Simulation summary

monoclinic BaV₂TeO₈ (P2₁/c), hole self-trapping by r²SCAN => trapping energy 0.61 eV, level above valence band 1.61 eV, distortion energy 1.00 eV, hopping barrier 0.61 eV
Li5Cd2N3 (R-3m) by r²SCAN => formation energy -0.24 eV per atom
trigonal TiTa₃Nb₂C₃ (P3m1) by r²SCAN => lattice constant a 3.106 Å, lattice constant c 14.85 Å, density 10.88 g/cm³, mean distance to the nearest neighbour 2.181 Å
monoclinic Cu₂HfSe₃ (C2/m), antisite Hf on the Cu sublattice (Hf(Cu)), most favourable growth environment for this defect, position 4i, (x, y, z) = (0.04, 0, 0.16) by r2SCAN with HSE06 band edges (remark: further charges may be stable) => formation energy with Fermi level at valence band top (charge +3) 1.48 eV, formation energy with Fermi level at valence band top (charge +2) 1.99 eV, formation energy with Fermi level at valence band top (charge +1) 2.80 eV
rhombohedral PbMgO₃ (R3c) by r²SCAN => electron density of states mass 0.30 m_e, effective density of conduction states at 300 K 4.2e+18 per cm³, distance to the next conduction band 2.73 eV, hole mass 2.9 m_e, hole density of states mass 11 m_e, effective density of valence states at 300 K 8.9e+20 per cm³
trigonal HfWSi₂C₄ (P3m1), ordered P3m1 structure with 10% unlike-atom pairs by MS-PBEl => formation energy 0.12 eV per atom
BaSe2O5 (P21/c) by r2SCAN + spin-orbit coupling => valence spin splitting 0.00 meV, valence spin splitting coefficient α 0.00 eV Å, conduction spin splitting 0.00 meV, conduction spin splitting coefficient α 0.00 eV Å
tetragonal ZnIn₂GeN₄ (I4̄2m), carriers: electrons by PBEsol, with HSE06's band energies => acoustic phonons' share of the electrons' resistance, to the nearest 5% 5 %, electrons' density-of-states mass on HSE06's bands 0.13 mₑ